Simulation summary

According to r²SCAN+rVV10 and r²SCAN, ordered Mg0.5Zn0.5Te (space group Cm) has a maximum thickness-shear-mode (TSM) coupling coefficient k² of 0.5 %, a maximum clamped-film piezoelectric constant e_31,f of 0.13 C m⁻² and a maximum energy harvesting figure of merit of 0.2 GPa.
At the r²SCAN level, Ge3P4 (space group P-43m) shows a maximum thickness-shear-mode (TSM) coupling coefficient k² of 0.9 %, a maximum clamped-film piezoelectric constant e_31,f of 0.27 C m⁻² and a maximum energy harvesting figure of merit of 0.53 GPa.